Calculated properties

We ran optB88-vdW on tetragonal SnTiRh2 in I4/mmm, No. 139 and found that its unit cell volume is 126.4 Å³, its number of atoms in the cell is 8 and its volume per atom is 15.80 Å³. When CsLiCu2Se3 in P42/mmc is calculated with r²SCAN, the unit cell volume is 328.7 Å³ and the number of atoms in the cell is 14. When orthorhombic FeMoB in Cmcm, No. 63 is calculated with r²SCAN, the unit cell volume is 130.0 Å³, the number of atoms in the cell is 12 and the volume per atom is 10.83 Å³. When hexagonal Ga3PdCa3Ge2 in P-62m, No. 189 is calculated with r2SCAN+SOC, the unit cell volume is 182.4 Å³ and the number of formula units Z is 1.